Simulation summary

| Formula | Space group | Method | Unit-cell volume (20 atoms) [Å³] |
|---|---|---|---|
| strontium magnesium phosphide Sr₂MgP₂ | Cmc2₁ | r2SCAN+rVV10 | 533.0 |